DFT results

## fcc silver
EAM (force field) results
volume of the conventional unit cell: 68.40 Å³
number of atoms in the cell: 4
volume per atom: 17.10 Å³